Calculated properties

| crystal | symmetry | system | method | remark | result |
|---|---|---|---|---|---|
| V4N (vanadium nitride) | Pm-3m | - | MS-PBEl | - | density of states within about 0.4 eV of the Fermi level 1.088 states/eV per atom |
| Na2Cu4S3 (sodium copper sulfide) | C2/m | - | r²SCAN + SOC | The undoped crystal's own electrons and holes change the coefficient by 10 μV/K or more up to 10¹⁹ per cm³ at 300 K, up to 10²⁰ at 600 K and up to 10²⁰ at 900 K, and the second set's often at heavier doping and lower temperature too. Those values hang on the gap, and on giving electrons and holes the same relaxation time. r2SCAN usually makes a gap too narrow. HSE06 gives these bands a gap of 0.78 eV | undoped Seebeck coefficient (best conducting, 300 K) 262 μV/K; undoped Seebeck coefficient (best conducting, 600 K) 247 μV/K; undoped Seebeck coefficient (best conducting, 900 K) 224 μV/K; undoped Seebeck coefficient (second, 300 K) -267 μV/K; undoped Seebeck coefficient (second, 600 K) -226 μV/K; undoped Seebeck coefficient (second, 900 K) -216 μV/K |
| LiNi6O6F | I4/mmm | - | r²SCAN+U | - | field gradient Vzz (Li) -0.199 ×10²¹ V/m²; field gradient's asymmetry (Li) 0.00; quadrupole coupling size (Li) 0.193 MHz; highest NQR line (Li) 0.096 MHz; field gradient Vzz (F) 5.40 ×10²¹ V/m²; field gradient's asymmetry (F) 0.01 |
| Na2CoGeO4 | Pmn21 | calculated at 300 K | r²SCAN+U | - | median free path (heat carriers) 46 nm; median speed (heat carriers) 2.7 km/s; median lifetime (heat carriers) 15 ps |
| Mo-Ti compound MoTi | Pm-3m | - | TM | - | calculated band gap 0.0 eV |
| GeTeSe | Pmm2 | - | r²SCAN+rVV10 | - | permittivity at 633 nm (ε1) 10; permittivity at 633 nm (ε2) 6.1 |
| ZrTiC (zirconium titanium carbide) | Pmmn | - | DFT (r2SCAN) | - | bulk modulus 141 GPa |
| CaZn7O8 (calcium zinc oxide) | P3m1 | - | MACE-MPA-0+D3(BJ) (machine-learned potential) | - | lowest optical phonon at the zone centre (negative if imaginary) 77.15 cm⁻¹ |
| AgRhS2 (silver rhodium sulfide) | P21/m | hole transport | r²SCAN + SOC | The undoped crystal's own electrons and holes change the coefficient by 10 μV/K or more up to 10¹⁸ per cm³ at 600 K and up to 10¹⁹ at 900 K, and the second set's often at heavier doping and lower temperature too. Those values, of which some even have their sign reversed, hang on the gap, and on giving electrons and holes the same relaxation time. r2SCAN usually makes a gap too narrow. HSE06 gives these bands a gap of 1.62 eV | Seebeck coefficient at 300 K (doping 1e+18 per cm³) 691 μV/K; Seebeck coefficient at 300 K (doping 1e+19 per cm³) 493 μV/K; Seebeck coefficient at 300 K (doping 1e+20 per cm³) 296 μV/K; Seebeck coefficient at 300 K (doping 1e+21 per cm³) 115 μV/K |
| Er-Cu-Sn compound ErCuSn | P63/mmc | - | DFT (r2SCAN) | - | unscreened plasma energy of free electrons 3.38 eV; least unscreened plasma energy over polarisations 2.36 eV; lowest plasmon 14.11 eV; plasmonic quality −ε1/ε2 at 633 nm 0.35; sunlight absorbed by an opaque piece 46 %; daylight through a 10 nm film 37 % |
| Mg2ZnCu2O5 (magnesium zinc copper oxide) | Imm2 | constrained to the Mg2ZnCd2O5 lattice | DFT-PBEsol | - | net magnetic moment 0.2 μB/atom |
| C6H8KNO4 | C2/c | - | r²SCAN+rVV10 | - | energy above hull 360 meV/atom; cohesive energy 4.52 eV/atom; density 1.65 g/cm³ |